[r2SCAN shifted to the HSE06 gap] monoclinic Ba3ZnSi2 (P21/c, #14): refractive index along a* (λ = 589 nm) = 3.58, refractive index along the b axis at 589 nm = 3.52, n_c(589 nm) = 3.58
[HSE06 with spin–orbit coupling] tetragonal CaAgInF6 (P42nm, #102), p-type carriers: maximum power factor per unit relaxation time (PF/τ) at 300 K = 24 ×10¹⁰ W/(m K² s), maximum power factor per unit relaxation time (PF/τ) at 600 K = 22 ×10¹⁰ W/(m K² s), maximum power factor per unit relaxation time (PF/τ) at 900 K = 18 ×10¹⁰ W/(m K² s)
[DFT (r2SCAN)] orthorhombic YMg3Pd2 (Immm, #71): DOS at the Fermi level = 0.46 per eV per atom
[DFT (r2SCAN)] LaAu3In (Cmcm): unscreened Drude ħω_p = 4.76 eV, lowest bare plasma energy over all polarisations = 4.37 eV, lowest bulk plasmon energy = 11.43 eV, plasmonic quality factor −ε_1/ε_2 at 633 nm = 0.80, percentage of solar radiation absorbed by an opaque slab = 32 %, luminous transmittance of a 10 nm thick film = 31 %
[r2SCAN+rVV10] monoclinic C4H12ORe (C2/c, #15): splitting between the top valence band and the next same-spin band = 0.00 eV
[DFT (r2SCAN)] cubic Co10AlB3 (Fm-3m, #225): magnetic moment per atom = 0.90 Bohr magnetons per atom
[hybrid DFT (HSE06)] hexagonal CdS (P63mc, #186), substitutional N impurity at the S site, 2b site (1/3, 2/3, 0.96): triple donor level (+3/+2) above E_v = 0.24 eV, triple donor level (+3/+2) below E_c = 1.93 eV, acceptor level (0/−1) above E_v = 0.61 eV, acceptor level (0/−1) below E_c = 1.56 eV
[r2SCAN+U] orthorhombic CuFeO(PO4) (Pnma, #62), absolute temperature 300 K: frequency below which phonons contribute 50% of κ_L in 100 nm grains = 86 cm^-1, frequency below which phonons contribute 90% of κ_L in 100 nm grains = 226 cm^-1
[r2SCAN with HSE06 band edges] orthorhombic PtSnSe (Pca21, #29), Pt-site vacancy, at the allowed chemical potentials that minimize its formation energy (remark: further charges may be stable): formation energy at the VBM for charge state 0 = 2.10 eV, formation energy at the VBM for charge state -1 = 2.75 eV, formation energy at the VBM for charge state -2 = 3.58 eV, formation energy at the VBM for charge state -3 = 4.56 eV
[hybrid DFT (HSE06)] rhombohedral ThPuBr6 (R-3, #148): calculated band gap = 1.30 eV
[DFT (r2SCAN)] trigonal EuMn2P2 (P-3m1, #164), europium-151 Mössbauer spectra: isomeric shift of Eu referred to EuF3 = -8.5 mm/s, europium nuclear quadrupole coupling e²Qq = -2.39 mm/s, principal component of the electric field gradient at the europium site = -1.90 ×10²¹ V/m², europium electric field gradient (EFG) asymmetry parameter = 0.00
[r2SCAN+rVV10] monoclinic NaLi2ScBr6 (C2, #5): average partial charge on sodium by Bader partitioning = 0.88 e, average partial charge on lithium by Bader partitioning = 0.91 e, average partial charge on scandium by Bader partitioning = 1.93 e, average partial charge on bromine by Bader partitioning = -0.77 e
[DFT (r2SCAN)] orthorhombic Mo2CoRh (Pmmm, #47): ρλ figure of merit along the worst transport axis = 16.4 ×10⁻¹⁶ Ω m²
[DFT (PBEsol)] SC16 GaAs (Pa-3, #205), ε_[001] = +1%, uniaxial: E(ε) − E(0) = 0.622 meV per atom, axial stress under uniaxial loading (tensile positive) = 1.020 GPa
[revPBE+D3] CsCl-type ZrRu: magnetic moment per atom = 0.00 Bohr magnetons per atom
[the Wannier-Mott model (on r2SCAN's masses and permittivity)] monoclinic CdAl4Sb4S (Cm, #8) (remark: by the Wannier-Mott model): calculated excitonic binding energy entering the optical bandgap = 0.01 eV
[DFT (r2SCAN)] triclinic Rh3Se4 (P-1, #2) (remark: metallic, and in good metals electrons carry most of the heat): ratio of bulk modulus to shear modulus = 2.47, P-wave velocity V_P = 4.56 km/s, shear-wave speed c_s = 2.34 km/s, mean sound speed = 2.62 km/s, Debye temperature = 295 K, theoretical minimum κ_L = 0.73 W/(m·K)
[DFT (r2SCAN)] RhPt4Cu4 (I4/mmm): colour parameter L* = 86, a* coordinate in CIELAB color space = 1, CIE 1976 b* coordinate = 9, chroma C* = 9
[HSE12] rhombohedral Mg3Cd4Se7 (R3m, #160): calculated band gap = 2.19 eV
[DFT (r2SCAN)] rhombohedral MgCd3Te3Se (R3m, #160): ε(0) = 9.6
[PBEsol+DMFT] (100)-oriented tetragonal Ti2PdSi2 surface (P4/mbm, #127), 6.2 Å thick film: largest screened d-shell local moment in the paramagnetic phase = 0.270 μ_B, largest equal-time local magnetic moment of any d shell = 1.673 μ_B, quasiparticle mass renormalization = 1.196
[r2SCAN with spin–orbit coupling] orthorhombic ordered HgSe0.25S0.75 (Pmn21, #31), p-type carriers (remark: The undoped crystal's own electrons and holes change the coefficient by 10 μV/K or more up to 10¹⁹ per cm³ at 300 K, up to 10²⁰ at 600 K and up to 10²⁰ at 900 K, and the second set's often at heavier doping and lower temperature too. Those values, of which some even have their sign reversed, hang on the overlap, and on giving electrons and holes the same relaxation time. r2SCAN can close a real gap): 600 K Seebeck coefficient when doped to 1e+18 carriers per cubic centimeter = -55 μV K⁻¹, 600 K Seebeck coefficient when doped to 1e+19 carriers per cubic centimeter = -7 μV K⁻¹, 600 K Seebeck coefficient when doped to 1e+20 carriers per cubic centimeter = 194 μV K⁻¹, 600 K Seebeck coefficient when doped to 1e+21 carriers per cubic centimeter = 95 μV K⁻¹
[r2SCAN with HSE06 band edges] defect chalcopyrite HgAl2Se4, substitutional N impurity at the Se site, at the allowed chemical potentials that minimize its formation energy (remark: further charges may be stable): defect formation energy E^f for a mid-gap Fermi level = 2.57 eV
[AM05] MoWAl10 (P312) (remark: doubtful: it includes the strain energy of another functional's geometry): formation enthalpy = -0.20 eV per atom